Computed values

monoclinic ScNi₃As₂ (C2/m, monoclinic) / PET-OMat, by thermodynamic integration / T_m (universal MLIP): 1186 K / heat of fusion by a universal potential: 98.4 kJ/mol / volume change on fusion calculated with a universal interatomic potential: 4.8 %
CsCl-type LuRh / PET-MAD, by thermodynamic integration / T_m (universal MLIP): 2226 K / heat of fusion by a universal potential: 59.8 kJ/mol / volume change on fusion calculated with a universal interatomic potential: 8.6 %